Simulation summary

crystal; space group; theory; remark; result
trigonal GST; -; rVV10; -; cell volume V (Z = 1) 284.3 Å³
Br8 Sb1 V1; P2, No. 3; PBE+D3(BJ); -; cell volume V (10 atoms) 305.7 Å³
LiAg3HfTe4; P-43m; r2SCAN; -; "unit cell volume 273.7 Å³; number of atoms in the cell 9"
Cs2 O6 Sb1 V1; P2_1/m, No. 11; r2SCAN; -; cell volume (20 atoms) 385.6 Å³
Na2 Ni3 O7; P6_3/m, No. 176; r²SCAN+U; -; "unit cell volume (Z = 4) 514.1 Å³; volume per atom 10.71 Å³"
Al3 P4 Tl1; P3m1, No. 156; LDA; -; "volume of the unit cell 171.8 Å³; number of formula units Z 1"
Ba3Y4O9; R3; GAM; -; unit cell volume (hexagonal axes, Z = 3) 846.4 Å³
Ag6 Nb1 P1 S8; P-4m2, No. 115; PBEsol; -; unit-cell volume (Z = 1) 452.4 Å³
MnGeO3; R3c; rigid-ion Morse (force field); "not the ground state; doubtful"; "cell volume V (hexagonal axes, Z = 6) 298.8 Å³; volume per atom 9.959 Å³"
Sr2SbAs5; Cm; vdW-DF2; -; "unit-cell volume 484.2 Å³; number of formula units Z 2"
Mg1 Se6 Zn5; P-62m, No. 189; PET-OMat-S (machine-learned potential); -; "volume of the unit cell (12 atoms) 284.6 Å³; volume per atom 23.71 Å³"
LiNi7; Fm-3m; r2SCAN; -; "unit cell volume 334.7 Å³; number of formula units Z 4"